r²SCAN run on CuPt-ordered In2AsP finished: temperature coefficient of the band gap at 300 K = -0.31 meV/K, zero-point renormalization of the band gap = -52 meV, band gap renormalization at 300 K = -116 meV, ΔE_g (0 K → 300 K) = -64 meV, mean optical dielectric constant = 11.10
r²SCAN run on chalcopyrite Ga2SbAs finished: fixed-lattice el-ph contribution to dE_g/dT at 300 K = -0.21 meV/K, zero-point vibrational correction to the bandgap without lattice expansion = -24 meV, electron-phonon renormalization of the band gap at 300 K (fixed lattice) = -71 meV
r²SCAN run on silver gallium aluminum oxide (Ag2GaAlO4) (space group P-3m1, No. 164) finished: fixed-lattice el-ph contribution to dE_g/dT at 300 K = -0.24 meV/K, zero-point vibrational correction to the bandgap without lattice expansion = -215 meV, electron-phonon renormalization of the band gap at 300 K (fixed lattice) = -253 meV
r²SCAN run on Cu1 La3 Se7 Si1 (space group P63, No. 173) finished: temperature coefficient of the band gap at 300 K = -0.39 meV/K, zero-point renormalization of the band gap = -89 meV, band gap renormalization at 300 K = -170 meV, ΔE_g (0 K → 300 K) = -81 meV, mean optical dielectric constant = 7.60